First-principles data

Sr$_{3}$Bi$_{2}$ [R$\bar{3}$] | r2SCAN+SOC (remark: The undoped crystal's own electrons and holes change the coefficient by 10 μV/K or more up to 10¹⁸ per cm³ at 300 K, up to 10¹⁹ at 600 K and up to 10¹⁹ at 900 K, and the second set's often at heavier doping and lower temperature too. Those values hang on the gap, and on giving electrons and holes the same relaxation time. r2SCAN usually makes a gap too narrow. HSE06 gives these bands a gap of 0.25 eV) | intrinsic Seebeck coefficient along the a axis at room temperature -52 μV/K | intrinsic Seebeck coefficient along the a axis at 600 K -48 μV/K | intrinsic Seebeck coefficient along the a axis at 900 K -7 μV/K | Seebeck coefficient S$_{c}$ of the undoped material at room temperature 182 μV/K | Seebeck coefficient S$_{c}$ of the undoped material at 600 K 182 μV/K | Seebeck coefficient S$_{c}$ of the undoped material at 900 K 182 μV/K